Computed values

With r2SCAN+rVV10, we obtain for cubic TaC (100) on a hexagonal Ti2AlC (0001) substrate a work of separation of 3.96 J m⁻², a minimum atom–atom distance between film and substrate of 2.22 angstrom and a work function difference (film minus the substrate) of -1.18 eV.
Calculations on NbTa2CN2 in Pm (+4.5% shear strain between [100] and [010]) with PET-OMat-S (machine-learned potential) yield a minimum optical phonon frequency ω_min at the Γ point (imaginary modes negative) of 141.9 cm^-1.
Calculations on Ti2Si2O7 in C2/m with r2SCANh yield a cell volume per atom of 11.0 A^3/atom.
With r2SCAN+rVV10, we obtain for SnAg2BaSe2S2 in C2 a modulus of rigidity of 15.9 GPa, a Young's modulus of 41.8 GPa, a Poisson's coefficient ν of 0.32, a mass per unit volume of 5.48 g/cm³, an inverse volume compressibility of 35.5 GPa and a universal anisotropy of 0.59.